DFT results

- half-Heusler PtMgSb: r²SCAN highest mode slope 4.5 cm-1/GPa, highest mode Gruneisen parameter 1.96, least Gruneisen parameter of modes from 50 cm-1 1.96, bulk modulus 105 GPa
- D03 WTa₃: r²SCAN highest mode slope 1.4 cm-1/GPa, highest mode Gruneisen parameter 1.76, least Gruneisen parameter of modes from 50 cm-1 1.76, bulk modulus 229 GPa
- SnC2O4 (C2/c): r2SCAN+rVV10 highest mode slope -1.0 cm-1/GPa, highest mode Gruneisen parameter -0.01, least Gruneisen parameter of modes from 50 cm-1 -0.1, bulk modulus 19 GPa
- cubic Au₅Ca (F4̄3m): r²SCAN highest mode slope 4.5 cm-1/GPa, highest mode Gruneisen parameter 2.35, least Gruneisen parameter of modes from 50 cm-1 2.35, bulk modulus 114 GPa
- tetragonal sodium tetrahydroborate (P4₂/nmc): r²SCAN highest mode slope 21.0 cm-1/GPa, highest mode Gruneisen parameter 0.19, least Gruneisen parameter of modes from 50 cm-1 0.15, bulk modulus 22 GPa [experiment: bulk modulus = 22.2 GPa (tetragonal)]
- MgPt5As (P4/mmm): r²SCAN highest mode slope 2.8 cm-1/GPa, highest mode Gruneisen parameter 2.10, least Gruneisen parameter of modes from 50 cm-1 2.09, bulk modulus 202 GPa
- rhombohedral VCr₂InO₆ (R3): r2SCAN+U highest mode slope 4.9 cm-1/GPa, highest mode Gruneisen parameter 1.57, least Gruneisen parameter of modes from 50 cm-1 0.47, bulk modulus 212 GPa
- Chevrel-phase Mo₃Se₄: r²SCAN highest mode slope 2.0 cm-1/GPa, highest mode Gruneisen parameter 0.22, least Gruneisen parameter of modes from 50 cm-1 -3.0, bulk modulus 33 GPa
- Cd2SeS (P3m1): r2SCAN+rVV10 highest mode slope 6.9 cm-1/GPa, highest mode Gruneisen parameter 1.50, least Gruneisen parameter of modes from 50 cm-1 0.8, bulk modulus 58 GPa
- MnFeF5·2H2O (Imma): r2SCAN+U highest mode slope -10.2 cm-1/GPa, highest mode Gruneisen parameter -0.15, least Gruneisen parameter of modes from 50 cm-1 -2.6, bulk modulus 54 GPa
- hexagonal GaTi₄C₃ (P6₃/mmc): r²SCAN highest mode slope 3.7 cm-1/GPa, highest mode Gruneisen parameter 0.97, least Gruneisen parameter of modes from 50 cm-1 0.96, bulk modulus 186 GPa
- monoclinic tin(IV) selenite (P2₁/c): r²SCAN highest mode slope 6.2 cm-1/GPa, highest mode Gruneisen parameter 0.25, least Gruneisen parameter of modes from 50 cm-1 -0.3, bulk modulus 36 GPa
- tetragonal rhodium dioxide (P4₂/mnm): r²SCAN highest mode slope 5.0 cm-1/GPa, highest mode Gruneisen parameter 1.78, least Gruneisen parameter of modes from 50 cm-1 -5.7, bulk modulus 257 GPa
- tetragonal SnGaMn (I4/mmm): r²SCAN highest mode slope 5.3 cm-1/GPa, highest mode Gruneisen parameter 1.64, least Gruneisen parameter of modes from 50 cm-1 1.3, bulk modulus 66 GPa
- tetragonal YSi₃ (I4/mmm): r²SCAN highest mode slope 3.8 cm-1/GPa, highest mode Gruneisen parameter 0.87, least Gruneisen parameter of modes from 50 cm-1 0.27, bulk modulus 92 GPa